Sr<sub>2</sub>CaF<sub>6</sub> in Immm by r²SCAN+rVV10 -> unit cell volume (18 atoms) 270.7 Å³, volume per atom 15.04 Å³
Ag2HgSnTe4 in I-42m by r²SCAN+rVV10 -> unit cell volume 533.1 Å³, number of atoms in the cell 16
NiPdBe<sub>2</sub> in Fm-3m by r²SCAN -> unit cell volume 159.0 Å³, number of atoms in the cell 16
B2 CsBr by revPBE+D3 -> unit cell volume 88.30 Å³, number of formula units Z 1
K<sub>2</sub>Te<sub>3</sub> in Pnma by PET-OMAD-S (machine-learned potential) (remark: doubtful) -> unit cell volume (20 atoms) 711.7 Å³
HfTeSe in P21/m by r²SCAN+rVV10 -> unit cell volume 171.7 Å³, number of formula units Z 2
NaNO in C2/m by HSE -> unit cell volume (Z = 4) 142.9 Å³, volume per atom 11.91 Å³
Na<sub>4</sub>SrSi<sub>3</sub>O<sub>9</sub> in R32 by r²SCAN -> unit cell volume (hexagonal axes) 659.9 Å³, number of formula units Z 3, volume per atom 12.94 Å³